* ordered BeS0.5Te0.5 (space group Pmc2_1): r2SCAN50 unit cell volume 143.1 Å³, number of atoms in the cell 8
* pyrochlore-type scandium pyrosilicate: WC unit cell volume 804.6 Å³, number of formula units Z 8
* Be2 Ir1 Pt1 (space group Fm-3m): r2SCAN unit cell volume (Z = 4) 175.7 Å³, volume per atom 10.98 Å³
* Ga1 Li1 Ni1 (space group P6_3/mmc): r2SCAN unit cell volume 74.88 Å³, number of formula units Z 2
* MnP-type iridium monosilicide (space group Pnma): r2SCAN unit cell volume (8 atoms) 113.1 Å³
* PrMn2Sb3O12 (space group P3): r2SCAN unit cell volume (Z = 1) 225.9 Å³, volume per atom 12.55 Å³
* K2SeBr6 (potassium hexabromoselenate(IV)) (space group Fm-3m): r2SCAN+rVV10 unit cell volume 1111 Å³, number of atoms in the cell 36, volume per atom 30.86 Å³
* Cu1 H3 K1 (space group I4/mcm): WC unit cell volume (20 atoms) 222.7 Å³
* As1 Ga1 In3 N2 Sb1 (space group Cm): r2SCAN+SOC unit cell volume (Z = 2) 336.4 Å³
* Cu2SiTeS2 (space group Cmc21): r2SCAN unit cell volume (Z = 4) 482.2 Å³, volume per atom 20.09 Å³
* ordered Zr0.5Ti0.5N (space group P-6m2): r2SCAN+rVV10 unit cell volume (4 atoms) 43.04 Å³
* Mg4 Pt2 Sr1 Y1 (space group Pm): PBEsol unit cell volume (8 atoms) 180.0 Å³, volume per atom 22.50 Å³
* Cu3 P2 V1 (space group P4/nmm): r2SCAN+rVV10 unit cell volume (12 atoms) 162.7 Å³, volume per atom 13.56 Å³
* In2 Sc13 (space group P-1): r2SCAN unit cell volume 365.4 Å³, number of atoms in the cell 15
* C6 Ge3 Pb1 (space group R3m): vdW-DF2 unit cell volume (hexagonal axes) 405.6 Å³, number of formula units Z 3
* Hf1 Se2 Sn1 Te2 (space group C2): PBE unit cell volume (12 atoms) 460.7 Å³
* AuCN (space group P6mm): optB88-vdW unit cell volume (3 atoms) 50.73 Å³
* Cl6 Ir1 Ni1 (space group P-31c): r2SCAN+U+rVV10 unit cell volume (Z = 2) 346.1 Å³
* Co1 F8 Ti1 (space group C2/m): r2SCAN+U unit cell volume 489.6 Å³, number of formula units Z 4, volume per atom 12.24 Å³
* WS2 (tungsten disulphide) (space group P6_3/mmc): LDA unit cell volume 102.7 Å³, number of atoms in the cell 6
* CuAu-ordered Ga0.5In0.5Sb: PBE unit cell volume (4 atoms) 134.5 Å³, volume per atom 33.62 Å³
* TlAuSe (space group P63/mmc): r2SCAN+rVV10 unit cell volume 154.0 Å³, number of formula units Z 2
* Ge1 Ti1 (space group Immm): PET-MAD-S 1.6 (machine-learned potential) unit cell volume 267.9 Å³, number of formula units Z 8
* Cl3 F3 Mn2 Na2 (space group R32): r2SCAN+U unit cell volume (hexagonal axes, Z = 3) 542.7 Å³